{"formula": "Al0.75Ga0.25As0.3125Sb0.6875/InAs0.875Sb0.125 on InP0.6875Sb0.3125(001)", "xc": "HSE06 + SOC", "electron barrier from the first layer into the second [eV]": -1.212, "hole barrier from the first layer into the second [eV]": 0.042, "calculated first layer's gap [eV]": 1.306, "calculated second layer's gap [eV]": 0.136}